Simulation summary

DFT (r2SCAN) gives Sc2MgRh5Si2 (space group P4/mbm) a formation energy relative to the convex hull of 3 meV/atom, an E_coh per atom of 5.61 eV/atom, a DOS at E_F of 0.26 per eV per atom, a bare Sommerfeld coefficient of 6.0 mJ/(mol K²) and a density ρ of 7.45 g/cc.
DFT (r2SCAN) predicts that Fe6Co5Ir (space group Immm) has a formation energy relative to the convex hull of 8 meV/atom, an E_coh per atom of 5.10 eV/atom, a DOS at E_F of 0.42 per eV per atom, a bare Sommerfeld coefficient of 12.0 mJ/(mol K²), a density ρ of 9.59 g/cc and a ΔH_f (incl. SOC) of -0.206 eV/atom.
PBEsol+DMFT gives ZrTiP2O (space group C2/m) a Sommerfeld coefficient γ of 2.710 mJ/(mol K²).
PBEsol+DMFT gives Mo2GaC (space group R3m) a Sommerfeld coefficient γ of 4.820 mJ/(mol K²).